## SrSbAs (Pm)
r2SCAN+rVV10 results
mean atomic volume: 28.8 Å3/atom

## La<sub>2</sub>YTi<sub>2</sub>N<sub>6</sub> (No. 139)
DFT (r2SCAN) results
mean atomic volume: 13.9 Å3/atom

## Au<sub>2</sub>CdGeSe<sub>4</sub> (No. 38)
MACE-MPA-0 (machine-learned potential) results
mean atomic volume: 27.5 Å3/atom

## Na<sub>2</sub>Li<sub>3</sub>InO<sub>4</sub> (No. 5)
DFT (PBEsol) results
mean atomic volume: 12.4 Å3/atom

## LiSnAs (No. 166)
r2SCAN+rVV10 results
mean atomic volume: 21.9 Å3/atom

## HoInSe<sub>2</sub> (No. 166)
r2SCAN+rVV10 results
mean atomic volume: 27.6 Å3/atom

## Ba<sub>2</sub>NpTaO<sub>6</sub> (No. 12)
r2SCAN+U results
mean atomic volume: 15.9 Å3/atom

## NiCr<sub>3</sub>S<sub>6</sub> (No. 148)
DFT (r2SCAN) results
mean atomic volume: 16.8 Å3/atom

## MgMoRh<sub>6</sub> (No. 123)
DFT (r2SCAN) results
mean atomic volume: 14.1 Å3/atom

## ordered SrBr<sub>0.25</sub>Cl<sub>1.75</sub> (No. 215)
PET-OMAD-S (machine-learned potential) results
mean atomic volume: 28.1 Å3/atom

## Cs2HgS2 (C2/m)
r2SCAN+rVV10 results
mean atomic volume: 36.7 Å3/atom

## BaPd8P2 (C2/m)
DFT (r2SCAN) results
mean atomic volume: 16.7 Å3/atom

## Ag2HgGeSe2Te2 (Ama2)
DFT (r2SCAN) results
mean atomic volume: 30.0 Å3/atom

## Ca<sub>2</sub>MgAsSb (No. 36), at 6 GPa
DFT (PBEsol) results
mean atomic volume: 24.0 Å3/atom

## WCo2B4 (Immm)
DFT (PBEsol) results
mean atomic volume: 8.1 Å3/atom

## LiSi<sub>2</sub>P<sub>3</sub> (No. 44)
hybrid DFT (HSE06) results
mean atomic volume: 18.9 Å3/atom